compound	symmetry	functional	result
tetragonal B4CO4	I-4, tetragonal	HSE06	lattice constant a 5.686 Å; lattice constant c 3.679 Å; density 3.330 g/cm³; mean distance to the nearest neighbour 1.499 Å
orthorhombic PtRhFe2	Cmmm, orthorhombic	r2SCAN	sizes of spin moments (with spin-orbit coupling, Fe) 3.33 μB
tetragonal Ir6FeMg	P4/mmm, tetragonal	r2SCAN	states at the Fermi level per eV per atom of its element (Fe 3d) 0.52; states at the Fermi level per eV per atom of its element (Ir 5d) 0.89
LaScNi2P2	P-3m1	r2SCAN	field gradient Vzz (P) -0.54 ×10²¹ V/m²; field gradient's asymmetry (P) 0.00